Simulation summary

Q: What does r2SCAN give for cubic Cu3Tb3Sb4 [I-43d]?
A: The electrons per atom (filled shells, Sb 5p) is 3.8 and the band centre from the valence band top (filled shells, Sb 5p) is -2.86 eV.

Q: What does r²SCAN+rVV10 with HSE06 band edges give for Mo0.75W0.25S2 on HfS2?
A: The electron barrier from the lower sheet into the upper is 0.759 eV.